First-principles data

LiCa3OsO6 (space group R-3c)
functional: HSEsol
cell volume (hexagonal axes, 66 atoms): 774.8 Å³

rhombohedral Fe₇Pt₆ (space group R3̄m)
functional: r2SCAN meta-GGA
cell volume V (hexagonal axes): 527.7 Å³
number of formula units Z: 3
volume per atom: 13.53 Å³

trigonal C₅Sn (space group P3m1)
functional: PET-MAD-S 1.6 (machine-learned potential)
unit cell volume (Z = 1): 54.01 Å³

NbTaAl6 (space group C2/m)
functional: DFT-LDA
cell volume: 243.6 Å³
number of formula units Z: 2

monoclinic HfN₂OSi (space group Cm)
functional: MACE-MPA-0 (machine-learned potential)
cell volume: 286.2 Å³
number of formula units Z: 4

orthorhombic O₃SrZn₂ (space group Immm)
functional: r2SCAN meta-GGA
unit cell volume: 148.0 Å³
number of atoms in the cell: 12

HfTi3P2 (space group I4mm)
functional: PET-OMAD-S (machine-learned potential)
cell volume: 180.3 Å³
number of formula units Z: 2
volume per atom: 15.02 Å³

cubic CO₂ (carbon dioxide) (space group Pa3̄)
functional: r2SCAN meta-GGA
unit cell volume: 173.6 Å³
number of formula units Z: 4

orthorhombic C₁₃H₆F₃I₂N (space group P2₁2₁2₁)
functional: rVV10
conventional cell volume: 1351 Å³
number of formula units Z: 4
volume per atom: 13.51 Å³

tetragonal CdHg₄S₃Se₂ (space group I4mm)
functional: HSE06 hybrid DFT
volume of the conventional unit cell (20 atoms): 438.1 Å³

triclinic GeHfO₈SiSn (space group P1̄)
functional: GGA-PBE
conventional cell volume: 128.7 Å³
number of formula units Z: 1

cubic Co₃FeGe₄Ta₄ (space group P4̄3m)
functional: r2SCAN meta-GGA
conventional cell volume (Z = 1): 183.5 Å³
volume per atom: 15.29 Å³

AgCuNiF6 (space group R3)
functional: r2SCAN+U
unit cell volume (hexagonal axes): 335.3 Å³
number of formula units Z: 3

monoclinic MgSnO₃ (magnesium metastannate) (space group Cm)
functional: rigid-ion Morse (force field)
unit cell volume: 225.0 Å³
number of atoms in the cell: 20
volume per atom: 11.25 Å³

tetragonal LaPd₂Y (space group P4/mmm)
functional: r2SCAN meta-GGA
cell volume V: 92.19 Å³
number of atoms in the cell: 4
volume per atom: 23.05 Å³

CaPb2Te3 (space group Immm)
functional: r2SCAN meta-GGA
unit cell volume (12 atoms): 411.7 Å³
volume per atom: 34.31 Å³